## RaSrAl4O8 (Imm2)
HSE06 results
computed band gap: 6.0 eV